Computed values

We ran PBE on Ga1 In1 O6 Zn3 [R3m] and found that its unit-cell volume (hexagonal axes) is 406.0 Å³ and its number of atoms in the cell is 33. We ran PBE on KTaO3 [Amm2] and found that its volume of the conventional unit cell (Z = 2) is 131.0 Å³. When C6H4Cl3N [P21] is calculated with r²SCAN+rVV10, the cell volume V (56 atoms) is 711.2 Å³. We ran r2SCAN on Ir1 Ru3 Zr4 [Pmmm] and found that its unit cell volume (8 atoms) is 139.4 Å³. We ran HSEsol on Bi4Si3O12 [I-43d] and found that its unit cell volume (Z = 4) is 1072 Å³. We ran PBE on Ti1 V1 [Fd-3m] and found that its volume of the conventional unit cell is 245.3 Å³ and its number of formula units Z is 8. When B2 Bi1 Lu1 O6 [Pmn21] is calculated with r2SCAN, the unit cell volume (20 atoms) is 220.2 Å³. We ran PBE on Mg1 O8 Zn7 [Pm] and found that its conventional cell volume is 196.9 Å³ and its number of formula units Z is 1. We ran r2SCAN on Al1 Mg2 Si2 [Immm] and found that its unit-cell volume (10 atoms) is 179.5 Å³ and its volume per atom is 17.95 Å³. We ran HSE06 on Al1 Ga1 In10 P12 [Cm] and found that its unit cell volume (48 atoms) is 1187 Å³. We ran r2SCAN on Fe5 N4 [R3m] and found that its conventional cell volume (hexagonal axes) is 298.1 Å³ and its number of formula units Z is 3. We ran PBE+D3(BJ) on Sb1 Sn1 [P4/mmm] and found that its volume of the conventional unit cell (Z = 1) is 56.40 Å³. When monoclinic CaC2-II is calculated with LDA, the volume of the unit cell is 178.5 Å³ and the number of atoms in the cell is 12. We ran r²SCAN+rVV10 on Cs1 F5 Rb4 [P4/m] and found that its volume of the unit cell is 197.1 Å³ and its number of formula units Z is 1. We ran PBEsol on Cd5 Te7 Zn2 [Imm2] and found that its conventional cell volume (28 atoms) is 903.1 Å³. When L12 ScPt3 is calculated with PBE, the volume of the conventional unit cell is 64.27 Å³, the number of atoms in the cell is 4 and the volume per atom is 16.07 Å³. We ran r2SCAN on stannite-type Cu2CdSiTe4 and found that its volume of the unit cell (Z = 2) is 446.7 Å³. We ran PBEsol on As1 K1 Zn1 [P63/mmc] and found that its volume of the unit cell (Z = 2) is 155.0 Å³. We ran r2SCAN on Hf1 N4 Ti2 V1 [P3m1] and found that its unit cell volume is 78.27 Å³ and its number of atoms in the cell is 8. We ran PBE on Ba1 Hf1 Mg1 O6 Ti1 [F-43m] and found that its volume of the unit cell (Z = 4) is 530.7 Å³. We ran rev-vdW-DF2 on Mo1 Re1 Te4 [Pmmn] and found that its volume of the conventional unit cell is 307.3 Å³, its number of formula units Z is 2 and its volume per atom is 25.61 Å³. When Ge1 O4 Sn1 [Pmmm] is calculated with rigid-ion Morse (force field), the cell volume V is 128.3 Å³ and the number of formula units Z is 2. We ran PET-OMAD-S (machine-learned potential) on HfZn3 [Pm-3m] and found that its unit-cell volume is 63.41 Å³ and its number of atoms in the cell is 4. When FePd [Fddd] is calculated with BEEF-vdW, the conventional cell volume (16 atoms) is 227.0 Å³. We ran r2SCAN on S4 V3 [C2/m] and found that its conventional cell volume (14 atoms) is 218.4 Å³. When VMn2Ga [Fm-3m] is calculated with PBEsol (remark: doubtful), the volume of the conventional unit cell is 188.7 Å³, the number of atoms in the cell is 16 and the volume per atom is 11.79 Å³. We ran vdW-DF-cx on RhTeCl [Pmmn] and found that its unit cell volume is 139.1 Å³, its number of atoms in the cell is 6 and its volume per atom is 23.19 Å³. When Be2 Gd1 Hg16 Li1 Se20 [P-4] is calculated with r²SCAN+rVV10, the cell volume V (Z = 1) is 1096 Å³ and the volume per atom is 27.40 Å³. When Ag1 Au1 Sc2 Ta2 [Cm] is calculated with PBE, the cell volume V (Z = 2) is 231.4 Å³. We ran r²SCAN+rVV10 on As1 La6 Pt2 Se3 [C2/m] and found that its cell volume V (24 atoms) is 682.8 Å³. We ran r²SCAN+D4 on As3 Ga4 N1 [Cm] and found that its volume of the unit cell (Z = 2) is 307.6 Å³ and its volume per atom is 19.22 Å³. We ran r2SCAN on Ru2AlSb [Fm-3m] and found that its volume of the unit cell (16 atoms) is 237.9 Å³.